Simulation summary

r²SCAN predicts that amorphous Mo50Si50 (remark: a learned potential made the glass) has a DOS at the Fermi level of 0.51 per eV per atom and a bare electronic specific heat coefficient of 1.4 ×10⁻⁴ k_B/K per atom.

r²SCAN gives amorphous W51Y20Al17Ta12 (remark: a learned potential made the glass; some cells are partly ordered) a DOS at the Fermi level of 0.71 per eV per atom and a bare electronic specific heat coefficient of 2.0 ×10⁻⁴ k_B/K per atom.

r²SCAN predicts that ZrCuTaP amorphous alloy (atomic ratio Zr:Cu:Ta:P = 32:31:19:18) (remark: a learned potential made the glass) has a DOS at the Fermi level of 0.61 per eV per atom and a bare electronic specific heat coefficient of 1.7 ×10⁻⁴ k_B/K per atom.

r²SCAN predicts that WNbNi amorphous alloy (atomic ratio W:Nb:Ni = 50:32:18) (remark: a learned potential made the glass; some cells are partly ordered) has a DOS at the Fermi level of 0.81 per eV per atom and a bare electronic specific heat coefficient of 2.3 ×10⁻⁴ k_B/K per atom.